Formula	Space group	System	Functional	Remark	Result
GaO	F-43m	-	SCAN	-	DOS within ~0.2 eV of EF 0.343 states/eV per atom; mean Fermi speed 6.392 10⁵ m/s; relative energy E_rel (reference: Immm structure) 644.5 meV per atom
EuAu	Cmcm, orthorhombic	+1.6% biaxial (001) strain at constant perpendicular cell length	GGA-PBEsol	-	DOS within ~0.2 eV of EF 2.328 states/eV per atom; mean Fermi speed 1.408 10⁵ m/s; electron spin polarization in an energy window around EF 75.79 %; largest local magnetic moment (spin contribution) 6.583 Bohr magnetons; strain-induced change in total energy 3.806 meV per atom; average of the two in-plane principal stresses (tension taken as positive) 1.773 GPa
ZnCo2F6	P-31m, trigonal	-	r2SCAN+U	-	average spin moment per Co atom including induced moments 3 Bohr magnetons
La2Zn5In3	Ibam, orthorhombic	-	r²SCAN	-	formation energy -0.46 eV/atom
Rh3P3I5Br	P31m, trigonal	-	LDA	-	V/N 24.0 Å3/atom
In4As3P	P-43m	P on In's site	DD-RSH-CAM	-	E(2+/+) - E_VBM 0.70 eV; E_CBM - E(2+/+) 0.02 eV; E(+/0) - E_VBM 0.71 eV; E_CBM - E(+/0) 0.00 eV
cubic PuAl3	-	+4.5% biaxial (001) strain at constant perpendicular cell length	mBEEF	-	calculated bandgap energy 0.00 eV
cubic CsF(110)/orthorhombic Te2SO7(010) stack	-	-	r2SCAN+rVV10	-	W_sep 0.104 J/m^2; minimum interfacial distance 3.10 Å; interface dipole barrier -0.0829 eV
Ag2MgCoF6	P21/c, monoclinic	-	r2SCAN+U	-	B0 97 GPa
Zn3B7O13F boracite	-	-	r²SCAN	-	vib. free energy (50 K) 115 meV per atom; vib. free energy (100 K) 115 meV per atom; vib. free energy (200 K) 110 meV per atom; vib. free energy (298 K) 101 meV per atom; vib. free energy (600 K) 46 meV per atom; vib. free energy (1000 K) -75 meV per atom
Zr2PdZn6	P-3m1, trigonal	-	r²SCAN	-	mean Bader charge on zirconium atoms 1.43 e; mean Bader charge on palladium atoms -0.94 e; mean Bader charge on zinc atoms -0.32 e
CaCuF6	R-3, rhombohedral	(0001) plane strained biaxially by +0.8%	SevenNet-l3i5 (machine-learned potential)	-	lowest zone-center optical phonon frequency (negative if imaginary) 93.64 cm⁻¹
CaSnS2	P21/m	electrons	r2SCAN with spin–orbit coupling	The undoped crystal's own electrons and holes change the coefficient by 10 μV/K or more up to 10¹⁸ per cm³ at 900 K, and the second set's often at heavier doping and lower temperature too. Those values hang on the gap, and on giving electrons and holes the same relaxation time. r2SCAN usually makes a gap too narrow. HSE06 gives these bands a gap of 0.81 eV	maximum PF/τ at 300 K with a Seebeck coefficient of at least 100 μV/K in magnitude 2.2 ×10¹⁰ W/(m K² s); maximum PF/τ at 600 K with a Seebeck coefficient of at least 100 μV/K in magnitude 6.4 ×10¹⁰ W/(m K² s); maximum PF/τ at 900 K with a Seebeck coefficient of at least 100 μV/K in magnitude 16 ×10¹⁰ W/(m K² s)
Pr2MgIrO6	P21/c, monoclinic	-	r²SCAN	-	hole effective mass along b 2.2 m₀; effective hole mass parallel to a 3.5 m₀; hole effective mass mh* normal to the (001) plane 21 m₀
MoSeS	P-6m2	-	r2SCAN+rVV10	-	modulus of rigidity 37.3 GPa; modulus of elasticity in tension 91.0 GPa; Poisson ratio (ν) 0.22; density ρ 5.93 g/cc; modulus of hydrostatic compression 39.6 GPa; Ranganathan–Ostoja-Starzewski anisotropy index 4.7
ordered Sc3PSe0.5S1.5	C2/m, monoclinic	-	r²SCAN	-	spectral width of the hyperbolic regime 0.00 eV; avg. Im ε_inter for λ from 800 to 2500 nm 17